First-principles data

Task: estimate the r²SCAN+rVV10 with HSE06 band edges result for tetragonal cadmium silicon arsenide (110) with a chalcopyrite magnesium germanium phosphide (110) overlayer (remark: not checked against measurements).
Answer: valence-band edge of the film above that of the substrate -0.67 eV and conduction-band edge of the film above that of the substrate -0.04 eV